Simulation summary

crystal & theory & remark & result \\
\hline
Ge$_{0.2}$Si$_{0.14}$Te$_{0.383}$S$_{0.277}$ glass & r2SCAN+D3 & a learned potential made the glass & calculated gap without tail states 1.307 eV \\
pyrochlore dysprosium ruthenate & DFT (r2SCAN) & - & rms displacement along one axis at 0 K (Dy) 0.032 Å; rms displacement along one axis at 0 K (Ru) 0.029 Å; rms displacement along one axis at 0 K (O) 0.053 Å \\